r2SCAN+U predicts that MoTlF6 (space group No. 12) has a Curie Weiss temperature of -0.64 K.
r2SCAN+U+rVV10 gives Co2PoO3Cl2 (space group No. 11) a Curie Weiss temperature of -47 K.
r²SCAN gives Ni2F5 (space group No. 12) a Curie Weiss temperature of 74 K.
r2SCAN+U gives RbNa2Mn3P4O14Cl (space group No. 15) a Curie Weiss temperature of -34 K.
r2SCAN+U predicts that RhNiSr2O6 (space group No. 87) has a Curie Weiss temperature of 100 K.
r²SCAN predicts that TcCs3F7 (space group No. 127) has a Curie Weiss temperature of 0.41 K.
r²SCAN gives CrB (space group No. 63) (remark: The state that began with all its spins parallel has lost its moments, and lies 7.7 meV per spin above this order in r2SCAN, which is far less than parallel spins do in the model. So its spins don't follow the model, and none of these values can be relied on) a Curie Weiss temperature of -149 K.
r2SCAN+U gives VCa2SrF8 (space group No. 10) a Curie Weiss temperature of -0.91 K.
r2SCAN+U gives CoPO4 (space group Pnma) a Curie Weiss temperature of -201 K.
r2SCAN+U predicts that Cr3ScO9 (space group No. 9) has a Curie Weiss temperature of 140 K.
r2SCAN+U+rVV10 gives RbAgFe2Cl8 (space group C2/m) a Curie Weiss temperature of -31 K.
r²SCAN predicts that Ga3Ir4V (space group No. 139) has a Curie Weiss temperature of 39 K.
r2SCAN+U gives FeAcTeO6 (space group No. 163) a Curie Weiss temperature of -20 K.
r2SCAN+U+rVV10 predicts that MoCs2I2Cl4 (space group No. 139) has a Curie Weiss temperature of -18 K.
r2SCAN+U predicts that FeInF6 (space group P-31c) has a Curie Weiss temperature of -19 K.
r2SCAN+U+rVV10 predicts that Na2TlTiBr6 (space group P1) has a Curie Weiss temperature of 0.74 K.
r²SCAN gives RuNiS4 (space group No. 14) a Curie Weiss temperature of -273 K.
r²SCAN predicts that Fe2Ba2P2N (space group No. 12) has a Curie Weiss temperature of -1530 K.
r2SCAN+U predicts that PaCr2SrO8 (space group No. 119) has a Curie Weiss temperature of -12 K.
r2SCAN+U gives Mo3Fe2NaO12 (space group No. 2) a Curie Weiss temperature of -0.32 K.
r²SCAN predicts that PdAg2TlBr8 (space group No. 10) has a Curie Weiss temperature of 72 K.
r²SCAN gives OsCa2K3O6 (space group No. 12) a Curie Weiss temperature of -40 K.
r²SCAN gives Ca3CrN3 (space group Cmcm) a Curie Weiss temperature of -79 K.
r²SCAN predicts that Cu2Mn2O7 (space group Fdd2) has a Curie Weiss temperature of -301 K.